Computed values

Ca2CuGa7 (space group P-4m2) by r²SCAN => Cu NQCC (absolute value) 11.9 MHz, highest nuclear quadrupole resonance frequency of copper 5.97 MHz